First-principles data

As1 Cd1 Ge1 P1 Pb1 (space group P1); PET-OMAD-S (machine-learned potential); unit-cell volume (Z = 1) 121.3 Å³
strontium magnesium copper silicide (SrMgCu2Si2) (space group C2/m); DFT-HSE06; unit-cell volume (Z = 2) 221.9 Å³
shandite Co3InSnS2; DFT-r2SCAN; unit-cell volume (hexagonal axes) 323.8 Å³; number of atoms in the cell 21
cesium lead tin iodide (Cs2PbSnI6) (space group P4/m); SevenNet-l3i5 (machine-learned potential); unit-cell volume 498.7 Å³; number of atoms in the cell 10
intermetallic FeCo6Pt7 (space group P4/mmm); EAM (force field); unit-cell volume (Z = 1) 180.2 Å³
MoAl2 (space group Cmmm); r²SCAN-L; unit-cell volume (Z = 4) 180.1 Å³; volume per atom 15.01 Å³
intermetallic Cu14AuSn (space group Amm2); DFT-r2SCAN; unit-cell volume (32 atoms) 402.9 Å³; volume per atom 12.59 Å³
intermetallic TiWTa2 (space group C2/c); PET-OMAD-S (machine-learned potential); unit-cell volume (Z = 4) 266.6 Å³
vanadium molybdenum sulfide (VMo3S8) (space group P-6m2); DFT-r2SCAN; unit-cell volume (12 atoms) 226.7 Å³
intermetallic CaAuZn (space group Pnma); DFT-PBEsol; unit-cell volume (Z = 4) 246.8 Å³; volume per atom 20.57 Å³
B3 N1 O10 Pb3 (space group Pnma); PBE+D3; unit-cell volume 940.4 Å³; number of formula units Z 4; volume per atom 13.83 Å³
SrOBr (space group C2/m); DFT (LDA); unit-cell volume 274.4 Å³; number of atoms in the cell 12
intermetallic NiPtCu6 (space group P4/nmm); DFT-PBEsol; unit-cell volume (Z = 2) 187.3 Å³; volume per atom 11.71 Å³
hafnium sulfide (Hf2S3) (space group C2/m); DFT (LDA); unit-cell volume (20 atoms) 371.4 Å³
Mg2 S1 Se1 (space group P3m1); DFT-r2SCAN; unit-cell volume (16 atoms) 389.3 Å³
scandium copper sulfide (ScCuS2) (space group P3m1); PET-MAD-S 1.6 (machine-learned potential); unit-cell volume 72.70 Å³; number of atoms in the cell 4
hafnium zirconium niobium oxide (HfZrNb2O8) (space group Amm2); DFT-r2SCAN; unit-cell volume 260.0 Å³; number of formula units Z 2
B4 C2 Co1 Rh3 Y2 (space group C222); DFT-PBEsol; unit-cell volume (24 atoms) 279.4 Å³
intermetallic NiPb4 (space group P3_121); DFT-r2SCAN; unit-cell volume (Z = 3) 390.2 Å³; volume per atom 26.01 Å³
intermetallic La2Y4Li5Ag (space group I4/mmm); DFT-PBEsol; unit-cell volume 606.6 Å³; number of atoms in the cell 24
BaPt2AuGe (space group P4mm); DFT-r2SCAN; unit-cell volume 106.2 Å³; number of formula units Z 1
CdHgSe2 (space group P3m1); PBE+D3; unit-cell volume 117.1 Å³; number of formula units Z 1
intermetallic NbGa3 (space group I4/mmm); PET-MAD-S 1.6 (machine-learned potential); unit-cell volume 125.3 Å³; number of formula units Z 2
potassium antimonide (KSb) (space group P2_1/c); r²SCAN+rVV10; unit-cell volume 599.4 Å³; number of formula units Z 8; volume per atom 37.46 Å³